Calculated properties

With PET-OMAD-S (machine-learned potential), we obtain for monoclinic Ag2HfS2Te [C2/m, No. 12] a θD from elastic constants of 174.6 K.
Calculations on rhombohedral In4NAs2P [R3m, No. 160] with PBEsol yield a θD from elastic constants of 246.0 K.
With PBEsol, we obtain for orthorhombic HfZr2C2 [Immm, No. 71] a θD from elastic constants of 493.9 K.
Calculations on orthorhombic ScVO4 [Cmcm, No. 63] with PET-OMAD-S (machine-learned potential) yield a θD from elastic constants of 519.4 K.
With HSE06, we obtain for LaCu4In [Cmmm] a θD from elastic constants of 277.1 K.
With PBEsol, we obtain for tetragonal Zr2MoSi2 [P4/mbm, No. 127] a θD from elastic constants of 536.5 K.
With MACE-MPA-0 (machine-learned potential), we obtain for rhombohedral In5AlP2As4 [R3, No. 146] a θD from elastic constants of 253.8 K.
With PBEsol, we obtain for tetragonal RbMg4SbBi2 [P4/mmm, No. 123] a θD from elastic constants of 169.9 K.
Calculations on SrPtSO6 [P312] with PBEsol yield a θD from elastic constants of 426.9 K.
Calculations on In3Ga2PAs4 [Imm2] with PBEsol yield a θD from elastic constants of 278.1 K.
With PET-OMat-S (machine-learned potential), we obtain for orthorhombic NiZnAs [Pmn21, No. 31] a θD from elastic constants of 324.8 K.
Calculations on orthorhombic Ta3Ru3AgAl [Pmm2, No. 25] with PBEsol yield a θD from elastic constants of 329.8 K.